| Crystal | Space group | Functional | Remark | Result |
|---|---|---|---|---|
| LuIrSi | Pnma | r²SCAN + spin-orbit coupling | The undoped crystal's own electrons and holes change the coefficient by 10 μV/K or more up to 10²¹ per cm³ at 300 K, up to 10²¹ at 600 K and up to 10²¹ at 900 K, and the second set's often at heavier doping and lower temperature too. Those values, of which some even have their sign reversed, hang on the overlap, and on giving electrons and holes the same relaxation time. HSE06 gives these bands no gap | undoped electrical conductivity over relaxation time along the a axis at 300 K 65 ×10¹⁸ per Ω m s; undoped electrical conductivity over relaxation time along the a axis at 600 K 66 ×10¹⁸ per Ω m s; undoped electrical conductivity over relaxation time along the a axis at 900 K 67 ×10¹⁸ per Ω m s; conductivity-to-relaxation-time ratio (undoped, b direction, 300 K) 140 ×10¹⁸ per Ω m s; conductivity-to-relaxation-time ratio (undoped, b direction, 600 K) 140 ×10¹⁸ per Ω m s; conductivity-to-relaxation-time ratio (undoped, b direction, 900 K) 140 ×10¹⁸ per Ω m s |
| WMo<sub>2</sub>Se<sub>4</sub>S<sub>2</sub> | P3m1 | HSE06 + spin-orbit coupling | - | intrinsic electrical conductivity divided by the relaxation time at 600 K 0.00011 ×10¹⁸ per Ω m s; intrinsic electrical conductivity divided by the relaxation time at 900 K 0.0076 ×10¹⁸ per Ω m s |